When NbMo3Co8 [P-4m2, No. 115] is calculated with PBE, the cell volume is 147.2 Å³ and the number of formula units Z is 1.
When Zr3S4Te2 [P3m1, No. 156] is calculated with r2SCAN+rVV10, the cell volume (9 atoms) is 229.1 Å³.
We ran r2SCAN+rVV10 on Hf4Bi3Te [P-6m2, No. 187] and found that its volume of the conventional unit cell (Z = 1) is 206.8 Å³.
When SrRh2SnP [P4/nmm, No. 129] is calculated with r2SCAN, the cell volume V (10 atoms) is 190.4 Å³.